formula & space group & method & result \\
\hline
BaInGa3 & I-4m2, No. 119 & r²SCAN+rVV10 & volume of the unit cell (10 atoms) 237.7 Å³ \\
LiBaP & Cmcm, No. 63 & optB88-vdW & unit-cell volume (12 atoms) 310.7 Å³; volume per atom 25.89 Å³ \\